Simulation summary

BaAuGe (P63/mmc) | r2SCAN | mean net atomic charge of Ba from Bader analysis: 1.33 e | mean net atomic charge of Au from Bader analysis: -0.92 e | mean net atomic charge of Ge from Bader analysis: -0.40 e
crystalline Hf/a-Al₂O₃ interface, with 2 interfacial O atoms per nm² | r2SCAN with HSE06 band edges (remark: a learned potential made the glass; doubtful) | p-type barrier height: 4.731 eV